DFT results

When Mo1 Nb2 Ti4 (P-1, No. 2) is calculated with r2SCAN, the L* is 80, the CIELAB a* (+ red, − green) is 2, the CIELAB b* is 5 and the chroma C* is 5.
When Cu replacing Zn neighboring N replacing O (CuZn–NO) in O1 Zn1 is calculated with PBE0, the complex binding energy (energy cost of separating the pair) for Cu_Zn⁰ + N_O⁺² ⇌ (Cu_Zn-N_O)⁺² is 1.26 eV, the complex binding energy (energy cost of separating the pair) for Cu_Zn⁰ + N_O⁰ ⇌ (Cu_Zn-N_O)⁰ is 0.42 eV and the complex binding energy (energy cost of separating the pair) for Cu_Zn⁰ + N_O⁻¹ ⇌ (Cu_Zn-N_O)⁻¹ is 0.30 eV.